Computed values

compound & space group & functional & Ni 3d partial density of states at the Fermi level per eV per Ni atom & Zn 3d partial density of states at the Fermi level per eV per Zn atom & Ga 4s partial density of states at the Fermi level per eV per Ga atom & Ga 4p partial density of states at the Fermi level per eV per Ga atom \\
\hline
Ni6Zn5Ga & P2/m & DFT (r2SCAN) & 0.33 & 0.010 & 0.043 & 0.32 \\